First-principles data

compound	space group	functional	cohesive energy E_coh [eV/atom]
Y2Mo4O15	P21/c, #14	r2SCAN	6.10